orthorhombic W₃Ge₂Si₄ (#42); PBEsol; volume of the unit cell 501.1 Å³; number of formula units Z 4
orthorhombic BiScS₃ (#62); r2SCAN; volume of the unit cell 474.4 Å³; number of atoms in the cell 20
Rb2Mn3Se4 (Ibam); r²SCAN+rVV10; volume of the unit cell 974.2 Å³; number of formula units Z 4
ZrTa2Fe3 (P4/mmm); r2SCAN; volume of the unit cell 89.94 Å³; number of formula units Z 1
cubic Cu₂CoSn (#225); MACE-MPA-0 (machine-learned potential); volume of the unit cell (Z = 4) 223.3 Å³
hexagonal Ta₄VN₅ (#187); PET-OMat-S (machine-learned potential); volume of the unit cell (10 atoms) 105.3 Å³
cubic cobalt metal (Co) (#225); PBEsol; volume of the unit cell 41.52 Å³; number of atoms in the cell 4
TiNbS (P4/nmm); r2SCAN; volume of the unit cell 103.1 Å³; number of formula units Z 2
LaLuSe2F2 (Amm2); r²SCAN+D3(BJ)-ATM; volume of the unit cell 280.2 Å³; number of formula units Z 2
ZrNiAl-type GdPdAl; r2SCAN; volume of the unit cell 181.5 Å³; number of formula units Z 3; volume per atom 20.17 Å³
Cu2FeCl4 (I-42m); r2SCAN; volume of the unit cell (Z = 2) 306.6 Å³
trigonal ZnScInF₆ (#149); r2SCAN; volume of the unit cell (Z = 1) 151.6 Å³
monoclinic FeSc₂Te₄ (#6); r²SCAN+rVV10; volume of the unit cell 202.4 Å³; number of formula units Z 1; volume per atom 28.91 Å³
tetragonal LaCd₂HgSi (#107); r2SCAN; volume of the unit cell 233.8 Å³; number of formula units Z 2; volume per atom 23.38 Å³
tetragonal sodium aluminum bromide (NaAlBr₄) (#121); r²SCAN+rVV10; volume of the unit cell (Z = 2) 383.5 Å³
TaNi3Al2 (P4/mmm); SevenNet-0 (machine-learned potential); volume of the unit cell 76.84 Å³; number of atoms in the cell 6; volume per atom 12.81 Å³